Simulation summary

r2SCAN run on BaY2Si2O7F2 in P-1, at 300 K finished: median free path (heat carriers) = 35 nm, median speed (heat carriers) = 3.1 km/s, median lifetime (heat carriers) = 11 ps
r²SCAN+U run on monoclinic MgNiF5 in P21/c, at 600 K finished: median free path (heat carriers) = 9.4 nm, median speed (heat carriers) = 3.0 km/s, median lifetime (heat carriers) = 2.6 ps
r2SCAN run on orthorhombic nickel monogermanide, at 600 K finished: median free path (heat carriers) = 8.2 nm, median speed (heat carriers) = 2.7 km/s, median lifetime (heat carriers) = 2.8 ps
r2SCAN run on trigonal IrSn4 in P3121, at 600 K finished: median free path (heat carriers) = 36 nm, median speed (heat carriers) = 2.1 km/s, median lifetime (heat carriers) = 13 ps
r²SCAN+rVV10 run on monoclinic In2AlAsSe3 in Cm, at 600 K finished: median free path (heat carriers) = 22 nm, median speed (heat carriers) = 1.7 km/s, median lifetime (heat carriers) = 13 ps
r²SCAN+rVV10 run on HgZn2Te3 in Cc, at 300 K finished: median free path (heat carriers) = 91 nm, median speed (heat carriers) = 1.6 km/s, median lifetime (heat carriers) = 49 ps
r²SCAN+U run on monoclinic MgNi2TeO6 in P21/c, at 300 K finished: median free path (heat carriers) = 20 nm, median speed (heat carriers) = 3.7 km/s, median lifetime (heat carriers) = 4.1 ps
r2SCAN run on orthorhombic strontium orthogermanate in Fddd, at 600 K finished: median free path (heat carriers) = 16 nm, median speed (heat carriers) = 2.7 km/s, median lifetime (heat carriers) = 4.8 ps